Compound  Symmetry  Functional  Unit cell volume (hexagonal axes) [Å³]  Number of atoms in the cell  Volume per atom [Å³]
rhombohedral Y₆WO₁₂  R3̄, #148  HSE06 hybrid DFT  765.5  57  13.43